Calculated properties

- La$_3$N$_4$Th (space group Cmmm, No. 65): DFT (r2SCAN) principal component of the electric field gradient at the thorium site 11.7 ×10²¹ V/m², η$_Q$(Th) 0.11, Th NQCC (absolute value) 883 MHz, highest NQR transition frequency for Th 264 MHz
- RbCdSbBr6 (space group P312): r2SCAN+rVV10 principal component of the electric field gradient at the rubidium site -1.07 ×10²¹ V/m², η$_Q$(Rb) 0.00, Rb NQCC (absolute value) 3.45 MHz, highest NQR transition frequency for Rb 1.72 MHz, principal component of the electric field gradient at the cadmium site -0.34 ×10²¹ V/m², η$_Q$(Cd) 0.00
- In3Sb (space group Pmmm): r2SCAN+rVV10 principal component of the electric field gradient at the antimony site 15.3 ×10²¹ V/m², η$_Q$(Sb) 0.19, Sb NQCC (absolute value) 201 MHz, highest NQR transition frequency for Sb 59.8 MHz
- Bi$_2$ClO$_4$Y (space group P4/mmm, No. 123): DFT (r2SCAN) principal component of the electric field gradient at the oxygen site 6.50 ×10²¹ V/m², η$_Q$(O) 0.95, O NQCC (absolute value) 4.02 MHz, highest NQR transition frequency for O 1.07 MHz, principal component of the electric field gradient at the chlorine site 0.57 ×10²¹ V/m², η$_Q$(Cl) 0.00
- Ag$_3$BiSe$_6$Y$_2$ (space group C2/m, No. 12): DFT (r2SCAN) principal component of the electric field gradient at the yttrium site 1.50 ×10²¹ V/m², η$_Q$(Y) 0.28, principal component of the electric field gradient at the bismuth site 4.47 ×10²¹ V/m², η$_Q$(Bi) 0.46, Bi NQCC (absolute value) 45.6 MHz, highest NQR transition frequency for Bi 7.47 MHz
- AlO$_4$TiTl (space group Imm2, No. 44): DFT (r2SCAN) principal component of the electric field gradient at the aluminum site -2.13 ×10²¹ V/m², η$_Q$(Al) 0.42, Al NQCC (absolute value) 7.54 MHz, highest NQR transition frequency for Al 2.19 MHz, principal component of the electric field gradient at the titanium site -1.67 ×10²¹ V/m², η$_Q$(Ti) 0.77
- Ge$_3$Si$_3$Ti$_{10}$ (space group P$\bar{6}$2m, No. 189): DFT (r2SCAN) principal component of the electric field gradient at the germanium site 8.15 ×10²¹ V/m², η$_Q$(Ge) 0.64, Ge NQCC (absolute value) 38.6 MHz, highest NQR transition frequency for Ge 6.22 MHz, principal component of the electric field gradient at the silicon site 3.06 ×10²¹ V/m², η$_Q$(Si) 0.71
- BaGeO$_3$ (space group C2/c, No. 15): DFT (r2SCAN) principal component of the electric field gradient at the germanium site -12.5 ×10²¹ V/m², η$_Q$(Ge) 0.74, Ge NQCC (absolute value) 59.1 MHz, highest NQR transition frequency for Ge 9.40 MHz
- HfO$_8$Zr$_3$ (space group I$\bar{4}$2m, No. 121): DFT (r2SCAN) principal component of the electric field gradient at the hafnium site 15.5 ×10²¹ V/m², η$_Q$(Hf) 0.00, Hf NQCC (absolute value) 1261 MHz, highest NQR transition frequency for Hf 270 MHz
- Co$_8$Ge$_3$Mn$_4$Si (space group R$\bar{3}$m, No. 166): DFT (r2SCAN) principal component of the electric field gradient at the silicon site -0.44 ×10²¹ V/m², η$_Q$(Si) 0.00
- Ni3TeO6 (space group P21/c): r2SCAN+U principal component of the electric field gradient at the tellurium site 4.73 ×10²¹ V/m², η$_Q$(Te) 0.63
- C$_6$H$_8$CuN$_{10}$O$_2$ (space group P2$_1$/c, No. 14): r2SCAN+rVV10 principal component of the electric field gradient at the copper site -14.1 ×10²¹ V/m², η$_Q$(Cu) 0.21, Cu NQCC (absolute value) 75.2 MHz, highest NQR transition frequency for Cu 37.9 MHz, principal component of the electric field gradient at the oxygen site -12.1 ×10²¹ V/m², η$_Q$(O) 0.71